Simulation summary

According to Boltzmann equation in PET-MAD, on a structure that the potential relaxed and DFT didn't, K2TiGeO5 [P4/nmm] (temperature: 300) has an average κ_L at 300 K (MLIP, BTE) of 2.79 W m-1 K-1, a largest principal value of the lattice thermal conductivity tensor at 300 K (machine learning interatomic potential, phonon BTE) of 3.11 W m-1 K-1, a κ_L along the lowest-κ direction at 300 K (MLIP, BTE) of 2.15 W m-1 K-1, a MLIP-based Boltzmann-transport lattice thermal conductivity anisotropy (highest/lowest direction) at 300 K of 1.45, a Tr(κ_L)/3 of the isotope-pure crystal at 300 K from the phonon Boltzmann equation with an ML interatomic potential of 2.81 W m-1 K-1 and an average phonon linewidth as a percentage of frequency at 300 K from a BTE calculation with a machine learning potential (MLP) of 3.58 %.